Simulation summary

AM05 predicts that CoPd3Zr2Si4 (C222) (remark: doubtful: it includes the strain energy of another functional's geometry) has an energy of mixing from Co2ZrSi2 and Pd2ZrSi2 in the I4/mmm structure of 28.63 meV/atom.